We ran DFT (r2SCAN) on the 99Ru Mössbauer spectrum of orthorhombic Ru2Ca [Cmcm] and found that its ⟨δ⟩ relative to Ru metal is 0.16 mm/s.
We ran DFT (r2SCAN) on the 99Ru Mössbauer spectrum of hexagonal Al12Ru4Tb3 [P63/mmc] and found that its ⟨δ⟩ relative to Ru metal is -0.25 mm/s.